Task: estimate the r2SCAN+rVV10 result for Mg2Ga2SeS4 (P3m1).
Answer: unit-cell volume (9 atoms) 185.7 Å³ and volume per atom 20.63 Å³

Task: estimate the LDA result for rhombohedral silver gallium selenide (AgGaSe2) (R-3m, #166).
Answer: volume of the conventional unit cell (hexagonal axes) 230.7 Å³ and number of formula units Z 3

Q: What does r2SCAN+U give for Ba4Fe3TiO12 (Im-3)?
A: The volume of the conventional unit cell (40 atoms) is 503.2 Å³.

Q: What does PBEsol give for triclinic Co9AgCu2 intermetallic (P-1, #2)?
A: The conventional cell volume is 133.2 Å³, the number of atoms in the cell is 12 and the volume per atom is 11.10 Å³.

Q: What does PET-OMAD-S (machine-learned potential) give for monoclinic La3In2Ga2 intermetallic (C2/m, #12)?
A: The volume of the unit cell is 381.7 Å³, the number of atoms in the cell is 14 and the volume per atom is 27.26 Å³.

Q: What does HSE06 give for CuCdGaS3 (Cm)?
A: The conventional cell volume (12 atoms) is 251.7 Å³ and the volume per atom is 20.97 Å³.

Q: What does PET-OMAD-S (machine-learned potential) give for tetragonal Al2AsBi (I-42d, #122)?
A: The cell volume V (Z = 4) is 431.2 Å³.

Q: What does r2SCAN give for tetragonal CoNi4 intermetallic (I4/m, #87)?
A: The volume of the unit cell is 105.3 Å³ and the number of formula units Z is 2.

Task: estimate the PBE result for CsNaF2 (R-3m).
Answer: unit cell volume (hexagonal axes) 241.3 Å³, number of atoms in the cell 12 and volume per atom 20.11 Å³

Task: estimate the r2SCAN result for Cu2GaAl3 (P-4m2).
Answer: unit cell volume 93.94 Å³, number of formula units Z 1 and volume per atom 15.66 Å³

Q: What does r2SCAN give for Y3PdGa3 (C2/m)?
A: The unit cell volume (Z = 4) is 620.5 Å³.

Q: What does r2SCAN give for C15 ZrZn2 (Fd-3m, #227)?
A: The unit cell volume is 397.7 Å³ and the number of atoms in the cell is 24.

Q: What does GFN1-xTB (tight binding) give for gallium phosphide (GaP)?
A: The unit cell volume (8 atoms) is 180.2 Å³.

Q: What does PBE give for hexagonal lithium gold phosphide (Li2AuP) (P6_3/mmc, #194)?
A: The volume of the conventional unit cell is 124.4 Å³ and the number of formula units Z is 2.

Q: What does r2SCAN give for tetragonal platinum zirconium phosphide (PtZrP2) (P4/nmm, #129)?
A: The unit cell volume is 129.2 Å³ and the number of atoms in the cell is 8.

Task: estimate the r2SCAN+rVV10 result for LaSiBi (Cmcm).
Answer: volume of the conventional unit cell 333.5 Å³ and number of formula units Z 4

Q: What does MACE-MPA-0 (machine-learned potential) give for cubic nickel silicide (Ni3Si) (Fm-3m, #225)?
A: The cell volume (Z = 4) is 172.6 Å³ and the volume per atom is 10.79 Å³.

Q: What does r2SCAN give for tetragonal PtTl2 intermetallic (I4/mcm, #140)?
A: The unit cell volume is 271.1 Å³ and the number of formula units Z is 4.

Task: estimate the LDA result for Li3LuAs2 (P-3m1).
Answer: volume of the unit cell (Z = 1) 95.12 Å³

Q: What does HSE06 give for NiCu2Zn (Fm-3m)?
A: The unit cell volume (16 atoms) is 191.1 Å³.

Task: estimate the PBE result for monoclinic hafnium zirconium oxide (HfZr3O8) (C2/m, #12).
Answer: conventional cell volume 312.2 Å³, number of formula units Z 2 and volume per atom 13.01 Å³

Q: What does SevenNet-0+D3(BJ) (machine-learned potential) give for orthorhombic cesium lithium zirconium selenide (Cs2Li2ZrSe4) (C222, #21)?
A: The unit cell volume (18 atoms) is 547.6 Å³ and the volume per atom is 30.42 Å³.

Task: estimate the r2SCAN+rVV10 result for NaAlTe2 (I-42d).
Answer: volume of the conventional unit cell 530.1 Å³, number of formula units Z 4 and volume per atom 33.13 Å³

Task: estimate the r2SCAN+D3(BJ) result for monoclinic IO2F (Cc, #9) (remark: doubtful: it relaxed to a cell whose proportions differ from the given one's by over 8%).
Answer: cell volume V 249.5 Å³ and number of formula units Z 4